DFT results

With r²SCAN, we obtain for a He interstitial defect in Zr₅Ti₄N₁₀ [Cmc2₁] (remark: in a cell of 38 atoms) a binding energy of a single interstitial He atom of -0.84 eV and a V(host + one He atom) − V(host) of 1.6 Å3.
Calculations on a He interstitial defect in La₂MgMnO₆ [R3̄] with r²SCAN (remark: in a cell of 20 atoms) yield a binding energy of a single interstitial He atom of -2.06 eV and a V(host + one He atom) − V(host) of 6.5 Å3.